DFT results

compound  space group  case  functional  remark  result
CoSn0.5Pt0.5F6  R-3, No. 148  statistically disordered mixed crystal  r2SCAN+U  -  E_mix 1.0 meV per atom; symmetric Margules parameter W 0.031 eV per shared site; net spin magnetic moment per atom 0.38 μB/atom; ρ 5.34 g/cc; (V − V_Vegard)/V_Vegard -0.4 %
Y3Ru0.5Rh0.5  Pnma, No. 62  statistically disordered mixed crystal  r2SCAN  -  E_mix 3.0 meV per atom; symmetric Margules parameter W 0.048 eV per shared site; net spin magnetic moment per atom 0.05 μB/atom; ρ 5.65 g/cc; (V − V_Vegard)/V_Vegard 0.0 %
Ti0.925Ce0.075O2  Pbca  random alloy  r2SCAN  -  E_mix 38.8 meV per atom; symmetric Margules parameter W 1.679 eV per shared site; ρ 4.33 g/cc; (V − V_Vegard)/V_Vegard 1.7 %
Zr0.5Fe0.5Pt3  Pm-3m, No. 221  statistically disordered mixed crystal  r2SCAN  -  E_mix 1.2 meV per atom; symmetric Margules parameter W 0.019 eV per shared site; net spin magnetic moment per atom 0.00 μB/atom; ρ 17.66 g/cc; (V − V_Vegard)/V_Vegard 0.3 %
TeS0.75O1.25  P41212, No. 92  statistically disordered mixed crystal  r2SCAN  The cell didn't keep the structure that is given, since its atoms moved up to 1.7 Å from their sites and it was strained by 5%, so its values are those of a distorted form  E_mix 76.6 meV per atom; symmetric Margules parameter W 0.490 eV per shared site; ρ 4.58 g/cc; (V − V_Vegard)/V_Vegard 8.6 %
SrAs0.5Ru1.5O6  P-31m, No. 162  statistically disordered mixed crystal  r2SCAN  -  E_mix 7.4 meV per atom; symmetric Margules parameter W 0.178 eV per shared site; ρ 5.10 g/cc
Ir0.25V0.75O2  Pmma, No. 51  statistically disordered mixed crystal  r2SCAN+U  The cell didn't keep the structure that is given, since the atoms of one kind of site moved 0.10 Å together, so its values are those of a distorted form  E_mix 13.8 meV per atom; symmetric Margules parameter W 0.221 eV per shared site; net spin magnetic moment per atom 0.25 μB/atom; ρ 6.50 g/cc; (V − V_Vegard)/V_Vegard 0.3 %
Cd0.133Pb0.867S  Fm-3m, No. 225  statistically disordered mixed crystal  r2SCAN+rVV10  -  E_mix 12.2 meV per atom; symmetric Margules parameter W 0.211 eV per shared site; ρ 7.41 g/cc; (V − V_Vegard)/V_Vegard 0.3 %
Ni0.5Zn1.5P2O7  C2/m  random alloy  r2SCAN+U  -  E_mix -2.5 meV per atom; symmetric Margules parameter W -0.073 eV per shared site; net spin magnetic moment per atom 0.00 μB/atom; ρ 4.13 g/cc; (V − V_Vegard)/V_Vegard 3.1 %
Mn0.5Fe0.5Sn2  I4/mcm  random alloy  r2SCAN  -  E_mix 9.6 meV per atom; symmetric Margules parameter W 0.115 eV per shared site; ρ 8.02 g/cc; (V − V_Vegard)/V_Vegard 0.4 %
Ag0.75Ga1.25O3  C2/m, No. 12  statistically disordered mixed crystal  r2SCAN  The cell didn't keep the structure that is given, since its atoms lie 0.31 Å (rms) from their sites and it was strained by 4%, so its values are those of a distorted form  E_mix 66.8 meV per atom; symmetric Margules parameter W 0.712 eV per shared site; ρ 6.27 g/cc; (V − V_Vegard)/V_Vegard 1.0 %
Al3YC3  R-3m, No. 166  statistically disordered mixed crystal  r2SCAN  The cell didn't keep the structure that is given, since its atoms moved up to 1.2 Å from their sites, so its values are those of a distorted form  E_mix 96.6 meV per atom; symmetric Margules parameter W 0.902 eV per shared site; ρ 3.57 g/cc; (V − V_Vegard)/V_Vegard 2.2 %
LaSc0.375In0.625O3  Pnma, No. 62  statistically disordered mixed crystal  r2SCAN  -  E_mix 1.0 meV per atom; symmetric Margules parameter W 0.021 eV per shared site; ρ 6.63 g/cc; (V − V_Vegard)/V_Vegard 0.0 %
As1.533Bi0.467Te3  R-3m, No. 166  statistically disordered mixed crystal  r2SCAN+rVV10  -  E_mix 10.4 meV per atom; symmetric Margules parameter W 0.145 eV per shared site; ρ 6.46 g/cc; (V − V_Vegard)/V_Vegard 2.5 %
Sc0.25Y0.75Ni4As2  P42/mnm, No. 136  statistically disordered mixed crystal  r2SCAN  -  E_mix 0.6 meV per atom; symmetric Margules parameter W 0.024 eV per shared site; ρ 8.01 g/cc; (V − V_Vegard)/V_Vegard 0.0 %
AlN0.077As0.923  F-43m, No. 216  statistically disordered mixed crystal  r2SCAN  -  E_mix 74.2 meV per atom; symmetric Margules parameter W 2.090 eV per shared site; ρ 3.74 g/cc; (V − V_Vegard)/V_Vegard -0.5 %
Er0.75Gd0.25PdSi  Pmmn, No. 59  statistically disordered mixed crystal  r2SCAN  -  E_mix 1.9 meV per atom; symmetric Margules parameter W 0.031 eV per shared site; ρ 8.98 g/cc; (V − V_Vegard)/V_Vegard 0.0 %
Mn0.067Al0.933As  F-43m, No. 216  statistically disordered mixed crystal  r2SCAN  -  E_mix 13.5 meV per atom; symmetric Margules parameter W 0.434 eV per shared site; net spin magnetic moment per atom 0.13 μB/atom; ρ 3.76 g/cc; (V − V_Vegard)/V_Vegard 0.1 %
BaZr0.762Sn0.238O3  Pm-3m  random alloy  r2SCAN  -  E_mix -10.3 meV per atom; symmetric Margules parameter W -0.284 eV per shared site; ρ 6.41 g/cc; (V − V_Vegard)/V_Vegard 0.0 %
SrHf0.375Zr0.625O3  Pnma, No. 62  statistically disordered mixed crystal  r2SCAN  -  E_mix 0.2 meV per atom; symmetric Margules parameter W 0.005 eV per shared site; ρ 6.25 g/cc; (V − V_Vegard)/V_Vegard 0.0 %
Mo0.238Zr0.762S2  P-3m1, No. 164  statistically disordered mixed crystal  r2SCAN+rVV10  -  E_mix 39.8 meV per atom; symmetric Margules parameter W 0.658 eV per shared site; net spin magnetic moment per atom 0.10 μB/atom; ρ 3.97 g/cc; (V − V_Vegard)/V_Vegard 1.0 %
Mg2Ge0.971C0.029  Fm-3m, No. 225  statistically disordered mixed crystal  r2SCAN  -  E_mix 11.7 meV per atom; symmetric Margules parameter W 1.262 eV per shared site; ρ 3.11 g/cc; (V − V_Vegard)/V_Vegard 0.1 %
Cu2ZrIn0.75Al0.25  Fm-3m, No. 225  statistically disordered mixed crystal  r2SCAN  -  E_mix 0.3 meV per atom; symmetric Margules parameter W 0.007 eV per shared site; ρ 8.10 g/cc; (V − V_Vegard)/V_Vegard 0.1 %
Hf0.051W0.949S2  R3m, No. 160  statistically disordered mixed crystal  r2SCAN+rVV10  The semilocal gap was 0.12 eV narrower at other k-points than at the end members' valleys, so the gap is too wide by about that  E_mix 16.1 meV per atom; symmetric Margules parameter W 0.994 eV per shared site; ρ 7.54 g/cc; (V − V_Vegard)/V_Vegard -0.7 %
Fe0.125Si2.875N4  P63/m, No. 176  statistically disordered mixed crystal  r2SCAN  -  E_mix 22.7 meV per atom; symmetric Margules parameter W 1.324 eV per shared site; net spin magnetic moment per atom 0.07 μB/atom; ρ 3.25 g/cc; (V − V_Vegard)/V_Vegard 0.4 %
Bi2FeAl3O9  Pbam, No. 55  statistically disordered mixed crystal  r2SCAN+U  -  E_mix 9.3 meV per atom; symmetric Margules parameter W 0.186 eV per shared site; net spin magnetic moment per atom 0.00 μB/atom; ρ 6.26 g/cc; (V − V_Vegard)/V_Vegard 0.0 %